Calculated properties

α-arsenic(III) telluride(401̄) (C2/m) by r2SCAN+D4 => surface formation energy 0.2 J/m²
AlIr₂Mn₃(111) (Fd3̄m) by r2SCAN => surface formation energy 1.6 J/m²
Ca2Rh2Sb (C2/c), (010) surface, 11.3 Å film by PET-OMat-S (machine-learned potential) => surface formation energy 1.0 J/m²
stannite Cu2ZnSiTe4 (I-42m), (001) surface by r2SCAN => surface formation energy 0.4 J/m²
Al₃Ca₂Si₅(101) (Pm) by r2SCAN => surface formation energy 0.9 J/m²
AsCdSb(110) (I2₁2₁2₁) by r2SCAN+rVV10 (remark: may be polar) => surface formation energy 0.8 J/m²
Si₂ThW(112) (Pnma) by r2SCAN+rVV10 => surface formation energy 1.8 J/m²
HfTi2WC4 (P63/mmc), (10-10) surface by r2SCAN => surface formation energy 2.5 J/m²
K₂P₂S₆(110) (Immm) by r2SCAN+rVV10 => surface formation energy 0.2 J/m²
Co₂ScSi₂(001) (I4/mmm), terminated by half a layer of Sc, with Si beneath by r2SCAN => surface formation energy 1.9 J/m²
rock-salt plutonium antimonide(001), film 9.2 angstroms in thickness by WC (remark: doubtful: it includes the strain energy of another functional's geometry) => surface formation energy 0.7 J/m²
BaGa (I4/mmm), (100) surface, 14.6 Å film by rVV10+SOC (remark: doubtful: it includes the strain energy of another functional's geometry) => surface formation energy 0.8 J/m²
AsIrZr(101̄0) (P6̄2m), film 22.7 angstroms in thickness by PET-MAD-S 1.6 (machine-learned potential) => surface formation energy 1.9 J/m²
Cu₃Ga₈Mo₂(100) (I4̄3d), terminated by half a layer of Cu, with Mo₂Cu beneath by r2SCAN => surface formation energy 1.6 J/m²
Ni₂Pt₇(107) (I4/mmm) by r2SCAN => surface formation energy 1.8 J/m²
FeHf₄Pt(101) (P4/mcc), film 8.3 angstroms in thickness by PET-OMat-S (machine-learned potential) => surface formation energy 1.7 J/m²